First-principles data

Q: What does r2SCAN meta-GGA give for Hf2S (space group No. 164)?
A: The superconducting transition temperature for μ* = 0.10 is 0.00 K and the superconducting transition temperature for μ* = 0.16 is 0.00 K.

Q: What does r2SCAN meta-GGA give for Nb3Ru4Cu (space group No. 139)?
A: The shear elastic modulus is 104 GPa, the modulus of elasticity is 273 GPa, the negative ratio of transverse to axial strain is 0.31, the density is 10.3 g/cm^3, the bulk modulus B is 245 GPa and the universal anisotropy is 0.04.

Task: estimate the r2SCAN meta-GGA result for D019 Fe3Ge (space group P63/mmc).
Answer: total magnetic moment per atom 1.9 μB/atom
Measurements on it find a saturation moment per atom of 1.65 μB (ε (hexagonal)).

Task: estimate the r2SCAN meta-GGA result for MoCo2Ni (space group I4/mmm).
Answer: formation energy 0.1 eV/atom

Task: estimate the r2SCAN meta-GGA result for HgAu2F8 (space group P4/mcc).
Answer: high-frequency dielectric constant 2.93, ε_ionic 2.36, refractive index 1.71, birefringence 0.103, normal-incidence reflectance below the band gap 0.069 and high-frequency polarizability α∞ 16.4 Å³ per formula unit

Task: estimate the r2SCAN meta-GGA result for Ba2Ag2ZnO2Se2 (space group Cmce).
Answer: electric field gradient (EFG) Vzz at zinc nuclei -17.7 ×10²¹ V/m², EFG asymmetry parameter η at the Zn site 0.39, magnitude of the Zn quadrupole coupling constant 52.3 MHz, highest-frequency Zn NQR line 15.3 MHz, electric field gradient (EFG) Vzz at oxygen nuclei 7.26 ×10²¹ V/m² and EFG asymmetry parameter η at the O site 0.30

Q: What does vdW-DF3-opt2 give for Zr8As3P (space group No. 107)?
A: The DOS within ~0.4 eV of EF is 0.612 states/eV per atom.

Q: What does r2SCAN meta-GGA give for Mg4PdZn3 (space group P4/mmm)?
A: The plasma frequency ωp is 7.07 eV, the rms Fermi velocity ⟨v_F²⟩^(1/2) is 10.7 ×10⁵ m/s, the ρ0λ product is 11.3 ×10⁻¹⁶ Ω m², the ħω_p,min is 6.51 eV, the plasma frequency along the direction where it is highest is 7.34 eV and the figure of merit ρλ along the optimal transport axis is 10.7 ×10⁻¹⁶ Ω m².

Q: What does HSE06 hybrid DFT give for NiTeBr (space group No. 160) (on the lattice of RhTeBr)?
A: The DOS within ~0.2 eV of EF is 0.363 states/eV per atom, the spin polarization P close to the Fermi level is 99.70 % and the largest single-site spin moment (m_max) is 1.282 μ_B.

Task: estimate the r2SCAN meta-GGA result for TiCoPtCu (space group No. 47).
Answer: magnitude of the Co quadrupole coupling constant 32.9 MHz, highest-frequency Co NQR line 6.75 MHz, electric field gradient (EFG) Vzz at copper nuclei -1.59 ×10²¹ V/m², magnitude of the Cu quadrupole coupling constant 8.46 MHz and highest-frequency Cu NQR line 4.42 MHz

Task: estimate the DFT (PBEsol) result for the (1 0 -1) facet of Mo2S3 (space group No. 11).
Answer: workfunction 4.6 eV

Q: What does r2SCAN+rVV10 give for amorphous germanium-phosphorus-tellurium-selenium (42 at.% Ge, 8 at.% P, 19 at.% Te and 31 at.% Se) (remark: a learned potential made the glass)?
A: The ε∞ is 13.0 and the static relative permittivity is 22.9.